Simulation summary

formula  space group  case  method  binding energy (positive if they attract) (Zr_Si(0) + H_i(+1) → Zr_Si–H_i(+1)) [eV]  binding energy (positive if they attract) (Zr_Si(0) + H_i(-1) → Zr_Si–H_i(-1)) [eV]
α-quartz SiO2  P3221, no. 154  H interstitial complexed with Si-site Zr  r²SCAN  0.37  0.78